Calculated properties

Task: estimate the r2SCAN result for TiNb3C4 [Cmmm].
Answer: surface formation energy of the most favourable termination of the easiest face at the C-rich extreme 1.50 J/m^2 and work function of the most stable termination of the lowest-energy surface in the C-rich limit 3.57 eV

Q: What does r2SCAN give for TaCu4Zn5 [No. 123]?
A: The bare plasma frequency ωpl is 6.48 eV, the Fermi velocity vF (rms) is 8.99 ×10⁵ m/s, the figure of merit ρ0λ is 11.0 ×10⁻¹⁶ Ω m², the minimum plasma frequency is 4.71 eV, the ωp,max is 7.21 eV and the ρ0λ along the best axis is 8.96 ×10⁻¹⁶ Ω m².

Q: What does r²SCAN+rVV10 give for NaNbOBr4 [No. 5]?
A: The effective mass of electrons is 1.50 m_0.

Q: What does r2SCAN give for B and Si on each other's sites in Sr3Si2B6O16 [P-1] (charge: 0)?
A: The defect formation energy E_form of a closely spaced antisite pair is 0.83 eV.

Q: What does HSE06 give for Cu3CoF8 [No. 1]?
A: The optical dielectric constant is 2.34, the real part of the refractive index is 1.53, the optical anisotropy Δn is 0.083, the R (below Eg) is 0.044 and the electronic contribution to the polarizability is 11.5 Å³ per formula unit.

Task: estimate the LC-ωPBE result for Cs2SeCl2Br4 [No. 139].
Answer: calculated direct band gap 7.638 eV

Q: What does r²SCAN+U give for sarcopside-type Fe3(PO4)2 (at 600 kelvin)?
A: The median mean free path of heat-carrying phonons is 14 nm, the v_median of heat-carrying phonons is 3.0 km s⁻¹ and the κ-weighted median phonon relaxation time is 3.6 ps.

Q: What does r²SCAN+rVV10 give for PdBiSb [P21/m]?
A: The ε2 at 3 eV excluding the intraband (Drude) term is 12 and the ε2 at 5 eV excluding the intraband (Drude) term is 7.1.